Simulation summary

crystal	space group	case	method	result
Ba2MnSi2O7	P42/mnm, #136	-	r2SCAN+U	atomic volume 15.7 Å^3/atom
CrS2	R3m, #160	-	r2SCAN+rVV10	E_exfol 22.1 meV Å⁻²; per-atom exfoliation energy 62 meV/atom; single-layer ionisation potential 6.35 eV; single-layer electron affinity 5.55 eV
orthorhombic Nb5B6(010) on trigonal La2O3(0001)	-	-	r2SCAN+rVV10	shortest distance across the interface 2.10 Å; interfacial dipole 1.35 eV
Pd3Sn4	C2/m, #12	-	GGA-PBEsol	net magnetic moment μ 0.00 μB per atom
MgB2C2	Cmce, #64	-	r2SCAN shifted to the HSE06 gap	refractive index for 589 nm light polarised parallel to the a-axis 3.67; refractive index at 589 nm for light polarized along b 3.57; refractive index at 589 nm for light polarized along c 2.73
rock-salt LiF(100) on cubic CaF2(111)	-	-	r2SCAN+rVV10	separation work 0.336 J/m²; shortest distance across the interface 1.95 Å; interfacial dipole -0.275 eV
Sr3BN3	P4/mmm	-	HSE	calculated bandgap 1.33 eV
In2HfBr5Cl	I4mm, #107	-	r2SCAN+rVV10	E_exfol 21.6 meV Å⁻²; per-atom exfoliation energy 130 meV/atom; interlayer binding energy without relaxation of the isolated layer 29.3 meV Å⁻²; electrostatic potential step across the monolayer 1.23 eV
Ag2HgGeS2Se2	Fmm2, #42	Cl-for-Se substitution, 1 in 8	MACE-MPA-0+D3(BJ) (machine-learned potential)	substitutional energy -0.60 eV
Sc4Ga7Si	Cm, #8	-	r2SCAN+D3(BJ)	average DOS within approximately ±0.4 eV of the Fermi level 0.546 states/eV per atom; formation energy referenced to the Cmcm phases of ScSi2 and ScGa2 28.72 meV/atom
La3CoNi	C2/m, #12	-	r²SCAN	V_zz at the Co nucleus -5.29 ×10²¹ V/m²; Co quadrupolar asymmetry parameter η_Q 0.59; absolute value of eQV_zz/h at the cobalt nucleus 53.7 MHz; highest nuclear quadrupole resonance frequency of cobalt 11.1 MHz; V_zz at the Ni nucleus 4.53 ×10²¹ V/m²; Ni quadrupolar asymmetry parameter η_Q 0.80
Ba3CaNb2O9	P-3m1	-	r²SCAN	occupation n_5p per Ba atom 5.9; occupied Ba 5p band centre relative to the VBM -10.70 eV; occupation n_4d per Nb atom 2.6; occupied Nb 4d band centre relative to the VBM -3.22 eV; occupation n_2p per O atom 5.1; occupied O 2p band centre relative to the VBM -1.74 eV